Calculated properties

We ran r²SCAN on tetragonal La₂Rh₄Ge₃Bi (P-4m2, tetragonal) and found that its E_form is -0.82 eV/atom.